Calculated properties

Compound  Symmetry  Method  Unit cell volume [Å³]  Number of atoms in the cell  Volume per atom [Å³]
Cs3Na2GeAs3  P-62m  r2SCAN+rVV10  315.0  9  35.00